Computed values

r2SCAN predicts that PbGa2O5 (Cmcm) has a mean Bader basin volume (Pb) of 14.9 Å³, a mean Bader basin volume (Ga) of 7.5 Å³ and a mean Bader basin volume (O) of 13.9 Å³.
Boltzmann equation in r2SCAN predicts that BaO6SnTe (P312) (temperature: 300) has a mean lattice thermal conductivity at 300 K by the Boltzmann equation in r2SCAN of 6.63 W/(m K), a lattice thermal conductivity in r2SCAN at 300 K in the worst direction of 3.79 W/(m K), a ratio of the lattice thermal conductivity in r2SCAN at 300 K in the best direction to that in the worst of 2.1, a mean width of the phonons, as a share of their frequency, in r2SCAN at 300 K of 1.1 % and a share of the lattice thermal conductivity that is tunnelling between modes at 300 K by the Boltzmann equation in r2SCAN of 2.23 %.
r2SCAN gives sodium chromium zirconium selenide (Na2CrZrSe4) (P2/m) a site moments (Cr) of 3.41 μB and a site moments (Zr) of 0.24 μB.
r2SCAN predicts that the (010) surface of scandium tin hydride (ScSnH) (Cmcm) has a work function of 4.61 eV.
HSE06 with spin–orbit coupling gives holes in covellite CuS (P63/mmc) a highest power factor over relaxation time (300 K) of 0.55 ×10¹⁰ W/(m K² s), a highest power factor over relaxation time (600 K) of 2.4 ×10¹⁰ W/(m K² s) and a highest power factor over relaxation time (900 K) of 6.3 ×10¹⁰ W/(m K² s).
r2SCAN+rVV10 predicts that an orthorhombic Ag2BaSnSe4(010)/rhombohedral Ba2NF(0001) stack has a work of separation of 0.791 J/m², a shortest distance across of 2.60 Å and an interface dipole of 1.35 eV.
r2SCAN gives the Li-Mg-Pt compound LiMg2Pt5 (I4/mmm) a field gradient Vzz (Li) of -0.13 ×10²¹ V/m², a field gradient's asymmetry (Li) of 0.00, a quadrupole coupling size (Li) of 0.125 MHz, a highest NQR line (Li) of 0.063 MHz, a field gradient Vzz (Mg) of 1.21 ×10²¹ V/m² and a field gradient's asymmetry (Mg) of 0.20.
r2SCAN+U gives Sr2FeInO5 (Cmc21) a bulk over shear modulus of 1.92, a longitudinal sound speed of 5.66 km/s, a transverse sound speed of 3.14 km/s, a mean sound speed of 3.50 km/s, a Debye temperature of 435 K and a minimum lattice thermal conductivity of 1.2 W/(m K).
r2SCAN predicts that Sc3Ir7Si4 (C2/m) has a mean Bader charge (Sc) of 1.69 e, a mean Bader charge (Ir) of -1.38 e and a mean Bader charge (Si) of 1.15 e.
r2SCAN gives AsC2InTa4 (P-6m2) a states at the Fermi level of 0.39 per eV per atom.
PET-MAD-S 1.6 (machine-learned potential) gives Cd3S2Te2Zn (P3m1) (6 GPa) a lowest optical phonon at the zone centre (negative if imaginary) of 18.87 cm⁻¹.
rev-vdW-DF2 gives 2H-MoSe2 (P63/mmc) a density of 6.85 g/cm³ and an energy above competing phases of -266 meV/atom. Measurements on MoSe2 (P63/mmc) find a density of 6.9 g/cm³ (hexagonal, 298 K).
r2SCAN with HSE06 band edges gives a substitutional tin impurity at the lead site (SnPb) in Ca-Pb compound Ca2Pb (Pnma) (under the most favorable growth conditions for the defect) a formation energy with Fermi level at valence band top (charge 0) of 0.01 eV.
r2SCAN gives the Sc-Pd-In compound ScPdIn (P-62m) an interband ε2 (3 eV) of 12 and an interband ε2 (5 eV) of 8.1.
an independent-particle absorption spectrum (r2SCAN, shifted to HSE06's gap) gives NaSbTe2 (R-3m) a calculated height of the onset of absorption above the band gap of 0.33 eV, a birefringence at 589 nm of 1.429 and a refractive index at 589 nm of 5.17.
r2SCAN predicts that the Ca-Mg-Pd-Al compound Ca2MgPd3Al4 (P-4m2) has a states at the Fermi level of 0.50 per eV per atom.
HSE06 gives Bi12FO27PdTa3 (P1) a calculated least direct gap of 2.30 eV.
r2SCAN with HSE06 band edges predicts that a substitutional fluorine impurity at the sulfur site (FS) in CdCu2S2Se2Sn (Fmm2) (under the most favorable growth conditions for the defect) (remark: further charges may be stable) has a formation energy with Fermi level at valence band top (charge +1) of 0.55 eV and a formation energy with Fermi level at valence band top (charge -1) of 2.16 eV.
r2SCAN gives ordered Zr0.25Ti0.75N (Cmmm) a plasma energy (a) of 7.3 eV, a plasma energy (b) of 7.2 eV and a plasma energy (c) of 7.1 eV.
r2SCAN+rVV10 predicts that AsIn3SSe2 (Pmn2_1) has an electron density of states mass of 0.13 m_e, an effective density of conduction states at 300 K of 1.1e+18 per cm³, a distance to the next conduction band of 1.00 eV, a hole mass of 1.0 m_e, a hole density of states mass of 2.1 m_e and an effective density of valence states at 300 K of 7.8e+19 per cm³.
r2SCAN predicts that Ta4NbMn (P4/mmm) has a field gradient Vzz (Nb) of 3.40 ×10²¹ V/m², a field gradient's asymmetry (Nb) of 0.00, a quadrupole coupling size (Nb) of 26.3 MHz, a highest NQR line (Nb) of 4.38 MHz, a field gradient Vzz (Mn) of -3.02 ×10²¹ V/m² and a field gradient's asymmetry (Mn) of 0.00.
PET-OMAD-S (machine-learned potential) gives beta-MoSi2 (P6_222) a lowest optical phonon at the zone centre (negative if imaginary) of 184.4 cm⁻¹.
PBEsol predicts that AsSTh(101) surface (P4/nmm) (7.2 Å slab) has a surface energy of 1.02 J/m2.
HSE06 predicts that calcium lanthanum protactinium sulfide (Ca2LaPaS6) (R3) has a calculated least direct gap of 3.39 eV, a calculated band gap with spin-orbit coupling of 3.16 eV and a calculated least direct gap with spin-orbit coupling of 3.19 eV.
r2SCAN predicts that CdVO3Cl (Pnma) has a bulk modulus of 48 GPa.
PBEsol predicts that calcium phosphide (CaP) (C2/m) (lattice parameters set to BaP values) has a density of states within about 0.2 eV of the Fermi level of 0.067 states/eV per atom.
r2SCAN with spin–orbit coupling predicts that CCrNiSi2Y2 (Cm) has a spin magnetisation of 0.15 T.
PBEsol predicts that rubidium sodium zinc antimonide (RbNaZn2Sb2) (P-3m1) has an electron effective mass of 0.06 m_e.
r2SCAN+rVV10 gives WMo2SSe5 (Cm) a volume of 20.3 Å³/atom.
r2SCAN+U predicts that GeMnO4 (Cmmm) (T = 300 K) has a frequency below which heat is carried in 100 nm grains (50%) of 187 cm-1 and a frequency below which heat is carried in 100 nm grains (90%) of 355 cm-1.
r2SCAN+U gives Ca2BiMnO6 (Cmc21) a site moments (Mn) of 1.57 μB.
DD-RSH-CAM predicts that a native silicon interstitial (Si_i) in Ba5N6Si2 (P2_12_12_1) has a transition level above valence band (+4/+3) of 0.87 eV, a transition level below conduction band (+4/+3) of 1.97 eV, a transition level above valence band (+1/0) of 2.01 eV and a transition level below conduction band (+1/0) of 0.82 eV.